DFT results

crystal & symmetry & system & theory & remark & formation energy with Fermi level in mid gap [eV] \\
\hline
Ruddlesden–Popper Sr3Ti2O7 & - & point defect Va_O, site 2b at 0 0 0.5, in the growth that favours it most & r2SCAN with HSE06 band edges & further charges may be stable; Its formation energy is below zero at every Fermi level, so either the crystal takes up this defect in bulk, or a competing phase that would limit it isn't listed & -3.54 \\
tetragonal MgBeSi2P4 & I-4 & point defect Va_P, in the growth that favours it most & r2SCAN with HSE06 band edges & further charges may be stable & 2.10 \\
CsBa2Ta3O10 & P4/mmm & N on O's site, site 2e at 0 0.5 0.5, in the growth that favours it most & r2SCAN with HSE06 band edges & further charges may be stable & 2.02 \\
rhombohedral KNdS2 & R-3m & point defect Zr_Nd, in the growth that favours it most & r2SCAN+rVV10 with HSE06 band edges & further charges may be stable & -0.63 \\